At the first-order quasi-harmonic phonons in HSE06 (with r2SCAN's k-mesh correction) level, Sc3HfSi4O13N (C2/m) shows a HSE06 volume at 300 K including vibrational effects of 11.69 Å^3/atom and a fraction of the positive expansion contribution compensated by NTE modes (mode Grüneisen parameter γi < 0) at 300 K, calculated with HSE06 of 20 %.